First-principles data

At the DFT (LDA) level, InF3 (Pm-3m) shows a cell volume (Z = 1) of 69.61 Å³.